[GGA-PBEsol] MgCe in Pm-3m: volume of the conventional unit cell = 53.58 Å³, number of atoms in the cell = 2
[GGA-PBE] lanthanum lutetium oxide in I4/mcm: volume of the conventional unit cell = 297.6 Å³, number of formula units Z = 4